First-principles data

According to r2SCAN+U, RbSrTiF6 (Imma) has a calculated bandgap energy of 2.04 eV.

At the LDA level, Cd2ZnS3 (P3m1) shows a volume of 21.9 Å3/atom.

According to r²SCAN, Ba2AgSn7 (P-4m2) has a volume-normalized absorption cross section of a small nanosphere in water (400–700 nm) of 13 μm²/μm³ and a volume-normalized absorption cross section of a small nanosphere in water (700–1350 nm) of 3.8 μm²/μm³.

According to r2SCAN+rVV10, Pm-3n V3Sb(100) on P42/mnm SnO2(100) has a minimum atom–atom distance between film and substrate of 1.79 angstrom and an interfacial dipole of -2.47 eV.

At the r²SCAN level, As2Cr3Fe3Ge (No. 189) shows a germanium 4p occupation number per atom of 3.4, an occupied Ge 4p band center relative to the Fermi level of -4.00 eV, an arsenic 4s occupation number per atom of 1.6, an occupied As 4s band center relative to the Fermi level of -12.20 eV, an arsenic 4p occupation number per atom of 4.0 and an occupied As 4p band center relative to the Fermi level of -4.42 eV.

According to r2SCAN+SOC, free carriers (electrons) in FLiO4SiSr2 (No. 11) has a Seebeck coefficient at 600 K and a carrier concentration of 1e+18 cm⁻³ of -491 μV K⁻¹, a Seebeck coefficient at 600 K and a carrier concentration of 1e+19 cm⁻³ of -296 μV K⁻¹ and a Seebeck coefficient at 600 K and a carrier concentration of 1e+20 cm⁻³ of -122 μV K⁻¹.

According to r2SCAN+rVV10 shifted to the HSE06 gap, C11H20N2O (P21) has a lowest photon energy with direct absorption coefficient α_dir ≥ 1 μm⁻¹ of 6.00 eV, a calculated absorption onset relative to the band gap of 0.01 eV, a lowest photon energy with direct absorption coefficient α_dir ≥ 10 μm⁻¹ of 6.16 eV, an absorption coefficient at 589 nm from direct transitions of 0.00 per μm and a limiting efficiency of a 0.5-micrometre-thick solar cell based on the direct absorption spectrum of 0.0 %.

According to r2SCAN+rVV10, BaAg2 (121) on top of Zr2N2S (0001) has a minimum atom–atom distance between film and substrate of 2.29 angstrom and an interfacial dipole of -1.48 eV.

According to r²SCAN, Ba2IrO6 (No. 225) has a ΔEf of -1.75 eV atom⁻¹.

At the PBEsol level, the (010) facet of Cr2V3W3 (No. 71) (10.7 Å thick layer) shows an electronic DOS in a window of about ±0.2 eV centered on the Fermi energy of 0.799 states/eV per atom.

According to LDA+U, CaMnO8S2 (No. 12) has a maximum local spin moment of 4.593 μ_B.

At the r2SCAN+rVV10 shifted to the HSE06 gap level, Ba2MgSnTe5 (No. 36) shows a calculated absorption onset relative to the band gap of 0.04 eV, a lowest photon energy with direct absorption coefficient α_dir ≥ 10 μm⁻¹ of 1.65 eV, an absorption coefficient at 589 nm from direct transitions of 14 per μm and a limiting efficiency of a 0.5-micrometre-thick solar cell based on the direct absorption spectrum of 8.6 %.

According to HSE06, CdIr2O6 (No. 162) has a calculated smallest direct gap of 1.35 eV.

According to SOGGA, ordered Sb3Te0.5Se1.5 (No. 6) has a volume of 27.3 Å3/atom.

According to r2SCAN+SOC, holes in Y3Ag3SnS8 (R-3m) (remark: The undoped crystal's own electrons and holes change the coefficient by 10 μV/K or more up to 10¹⁹ per cm³ at 600 K and up to 10²⁰ at 900 K, and the second set's often at heavier doping and lower temperature too. Those values, of which some even have their sign reversed, hang on the gap, and on giving electrons and holes the same relaxation time. r2SCAN usually makes a gap too narrow. HSE06 gives these bands a gap of 1.05 eV) has a Seebeck coefficient at 600 K and a carrier concentration of 1e+18 cm⁻³ of 138 μV K⁻¹, a Seebeck coefficient at 600 K and a carrier concentration of 1e+19 cm⁻³ of 444 μV K⁻¹, a Seebeck coefficient at 600 K and a carrier concentration of 1e+20 cm⁻³ of 276 μV K⁻¹ and a Seebeck coefficient at 600 K and a carrier concentration of 1e+21 cm⁻³ of 99 μV K⁻¹.

According to r²SCAN, Ga2S3 (gallium sesquisulfide) (No. 44) has a conduction-band effective mass of 0.28 m_e.